Formula, Symmetry, Functional, Volume [Å^3/atom]
BaAg4Al4, P42/nmc, r²SCAN, 20.4
Co2Ga, Cmcm, r²SCAN, 12.0